Computed values

Compound  Space group  Theory  Remark  c11 [GPa]  c12 [GPa]  c13 [GPa]  c33 [GPa]  c44 [GPa]
Cu3Zn2Sb  P-3m1  SevenNet-l3i5 (machine-learned potential)  -  141.1  107.5  72.66  108.5  4.67
VAgBaKSe₄  No. 82  PBEsol  doubtful: the cell is unstable against strain in DFT  55.15  30.57  18.00  46.36  5.44
BiFeV  No. 194  PET-OMat-S (machine-learned potential)  -  42.96  155.8  33.55  153.0  10.46